Simulation summary

With HSEsol+SOC, we obtain for Mg2Cd2HgTe5 (R3m, no. 160) (-3.6% biaxial strain in the (0001) plane) a theoretical band-gap energy of 1.0 eV. With hybrid DFT (HSE06), we obtain for Co2MnO5(OH) (P1, no. 1) a theoretical band-gap energy of 2.4 eV. Experiment gives Ca2Al2SiO7 (P-421m) an optical gap of 5.74 eV (tetragonal, powder, host absorption edge, undoped, diffuse reflectance). With hybrid DFT (HSE06), we obtain for gehlenite C2AS a theoretical band-gap energy of 6.1 eV. Experiment gives ZnO (phase not stated) a band gap of 3.4 eV (Zn-excess phosphor). With RS-DDH+SOC, we obtain for ZnO (I4/m) a theoretical band-gap energy of 3.7 eV. Measurements on AgFeSe2 (I-42d) find a band gap of 0.23 eV (chalcopyrite). Calculations on chalcopyrite AgFeSe2 with HSEsol yield a theoretical band-gap energy of 1.6 eV. In the lab, TiO2 (phase not stated) shows a band gap of 3.15 eV (approximate). Calculations on baddeleyite-type titanium dioxide (P21/c, no. 14) with hybrid DFT (HSE06) yield a theoretical band-gap energy of 3.9 eV. Calculations on MgCrVO4 (Imma, no. 74) with r2SCAN+U yield a theoretical band-gap energy of 1.2 eV. Calculations on LiSrSmS3 (C2/m) with hybrid DFT (HSE06) (remark: 4f levels left out) yield a theoretical band-gap energy of 2.5 eV. With HSEsol, we obtain for Na3Ca2TaO6(001) surface (Fddd, no. 70) (9.8 Å film) a theoretical band-gap energy of 3.9 eV. Calculations on Cs3Na2AgF9 (P-3m1, no. 164) with hybrid DFT (HSE06) yield a theoretical band-gap energy of 0.3 eV. As measured, Mg2SiO4 (forsterite, Pnma) has an optical gap of 7.5 eV (single crystal, onset of absorption, possibly excitonic, band gap may be higher, optical transmission). Calculations on magnesium orthosilicate (Cmc21, no. 36) with DFT (LDA) yield a theoretical band-gap energy of 4.9 eV. Calculations on NaBaLaBr6 (P3) (-1% biaxial strain in the (0001) plane) with DFT-PBEsol yield a theoretical band-gap energy of 3.2 eV. With HISS, we obtain for C8H5NiS5 (P21, no. 4) (at 1.5 GPa) a theoretical band-gap energy of 1.4 eV. Calculations on Rh2Pt3Sn (Fddd) with hybrid DFT (HSE06) yield a theoretical band-gap energy of 0.0 eV. Calculations on CdZnGa4S8 (P-4, no. 81) with hybrid DFT (HSE06) yield a theoretical band-gap energy of 3.5 eV. With HSEsol, we obtain for MgCdGe2As4 (I-4, no. 82) a theoretical band-gap energy of 1.1 eV. Calculations on Ta3SiC (Cmcm) with HISS yield a theoretical band-gap energy of 0.0 eV. With hybrid DFT (HSE06), we obtain for FeScO3 (Pnma) a theoretical band-gap energy of 3.6 eV. With r2SCAN+rVV10, we obtain for Rb2BiSbTe4 (R-3m, no. 166) a theoretical band-gap energy of 1.0 eV. Calculations on Tb3Cu3Sb4 (I-43d, no. 220) with hybrid DFT (HSE06) (remark: 4f levels left out) yield a theoretical band-gap energy of 0.6 eV. In experiments on SrGa2S4 (Fddd), the band gap is 4.4 eV (orthorhombic). With AM05, we obtain for strontium thiogallate (Fddd, no. 70) a theoretical band-gap energy of 2.9 eV. Calculations on Al2BiP (I-42d, no. 122) with hybrid DFT (HSE06) yield a theoretical band-gap energy of 1.4 eV. Calculations on YFeIn (C2/m) (at 8 GPa) with DFT-PBEsol yield a theoretical band-gap energy of 0.0 eV. With hybrid DFT (HSE06), we obtain for TiCuZnAl (Pmmm, no. 47) (remark: doubtful: it relaxed to a cell whose proportions differ from the given one's by over 8%) a theoretical band-gap energy of 0.0 eV.